With HSE06, we obtain for C on N's site next to interstitial F in wurtzite GaN (space group P63mc) (remark: C_N–F_i can rearrange into a lower defect) a net magnetic moment of the defect with charge 0 of 0 Bohr magnetons and a net magnetic moment of the defect with charge -2 of 0 Bohr magnetons.
Calculations on Sc3Cu2Li (space group P4/mmm) with LDA yield an average volume per atom of 17.2 Å3/atom.
With r2SCAN+rVV10, we obtain for Mg2TeS(001) surface (space group I-42d) (outermost layer a half layer of Mg, subsurface TeS, from the bulk band edges) an E_vac − E_CBM of 3.37 eV.
With r2SCAN+rVV10, we obtain for glassy Sn0.36Zr0.26Mg0.2Ga0.18O1.71 (remark: a learned potential made the glass; this method failed its lab check; its conductivities tend to be low) an Allen–Feldman κ at 600 K of 1.05 W m⁻¹ K⁻¹.
Calculations on CsKMgSe2 (space group I-4m2) with r2SCAN yield a strong-absorption onset (α = 10 μm⁻¹) of 3.175 eV, a R(589 nm) of 15.37 %, a refractive index at a wavelength of 589 nm of 2.289, an optical constant k at λ = 589 nm of 0.008, a refractive index at a wavelength of 193 nm of 1.587 and an optical constant k at λ = 193 nm of 1.313.
With r2SCAN, we obtain for Ti2Fe3Al (space group P63/mmc) a zz component of the Al electric-field-gradient tensor in its principal axis system of -2.19 ×10²¹ V/m², an EFG asymmetry parameter η at the Al site of 0.00, an absolute value of eQV_zz/h at the aluminum nucleus of 7.77 MHz and a highest Al NQR frequency of 2.33 MHz.
Calculations on a missing copper atom (VCu) in Ca3Cu2Zn2As4 (space group P-3m1) (in the growth limit that most favours this defect) with r2SCAN with HSE06 band edges (remark: Its formation energy is below zero at every Fermi level, so either the crystal takes up this defect in bulk, or a competing phase that would limit it isn't listed) yield a charge-state 0 formation energy (E_F at the VB maximum) of -0.11 eV and a charge-state -1 formation energy (E_F at the VB maximum) of -0.10 eV.
Calculations on Ba2InRhO6 (space group Fm-3m) with r2SCAN yield an average Bader charge of Ba of 1.59 e, an average Bader charge of In of 2.01 e, an average Bader charge of Rh of 1.82 e and an average Bader charge of O of -1.17 e.